DFT results

- RbKAs2S4 (C2): r2SCAN+rVV10 mean Bader charge on rubidium atoms 0.82 e, mean Bader charge on potassium atoms 0.84 e, mean Bader charge on arsenic atoms 0.85 e, mean Bader charge on sulfur atoms -0.84 e
- orthorhombic intermetallic ScZrPtZn (#47): r2SCAN meta-GGA bare conduction-electron plasma energy Ep 3.89 eV, lowest of the three principal unscreened plasma energies 3.31 eV, first (lowest) plasmon energy 13.79 eV, LSPR quality factor −ε′/ε″ (λ = 633 nm) 0.26, total solar absorptance of an opaque surface 44 %, T_vis of a 10 nm film 32 %
- monoclinic O9 S2 Zn3 (#11), n-type carriers: r2SCAN + SOC Seebeck coefficient (1e+18 cm⁻³ doping, 300 K) -393 μV K⁻¹, Seebeck coefficient (1e+19 cm⁻³ doping, 300 K) -203 μV K⁻¹, Seebeck coefficient (1e+20 cm⁻³ doping, 300 K) -63 μV K⁻¹
- BaPtSb2 (Cmcm): r2SCAN+rVV10 bulk modulus K 70 GPa
- monoclinic HfO2, fluorine–silicon complex (F(i)–Si(Hf)): HSE06 hybrid DFT (remark: some electrons of Si_Hf–F_i(-3) may be the host's own; Si_Hf–F_i can rearrange into a lower defect; shallow levels aren't counted) q_min (most negative stable charge) -3 e
- Y2RhAuAl4 (Amm2): r2SCAN meta-GGA reflectance at a wavelength of 450 nm 48 %, reflectance at a wavelength of 550 nm 53 %, reflectance at a wavelength of 633 nm 57 %, reflectance at a wavelength of 650 nm 57 %
- CaMg2AsP (P3m1): r2SCAN meta-GGA elastic constant C11 120 GPa, elastic constant C12 38.0 GPa, elastic constant C13 27.6 GPa, elastic constant C33 101 GPa, elastic constant C44 46.4 GPa, elastic constant C14 -1.1 GPa
- monoclinic Cd4 Hg1 Se1 Te4 (#8): HSE06 hybrid DFT calculated max. energy gap near EF 1.024 eV, calculated gap between the highest occupied and lowest unoccupied levels 1.024 eV
- orthorhombic lanthanum platinum oxide (La2PtO4) (#64), at 600 K: r2SCAN meta-GGA third- to second-order force ratio F3/F2 in percent at classical thermal displacements 25, 100 × τ_4ph⁻¹/τ_total⁻¹ for heat-carrying modes 26, wave-like tunneling share of κL in percent 12
- orthorhombic intermetallic Zr4CoCu3 (#25): r2SCAN meta-GGA formation enthalpy -0.17 eV/atom
- Te-Se-P-Ge glass (35 at.% Se, 15 at.% P and 10 at.% Ge, balance Te): r2SCAN with HSE06's shift (remark: a learned potential made the glass; this method failed a lab check: Tauc gap, between like materials) calculated optical gap E_opt from Tauc extrapolation 0.925 eV
- rhombohedral yttrium nickel boride (Y3Ni7B2) (#166): r2SCAN meta-GGA Y-4d N(EF) per eV per Y atom 0.58, Ni-3d N(EF) per eV per Ni atom 0.53, B-2p N(EF) per eV per B atom 0.29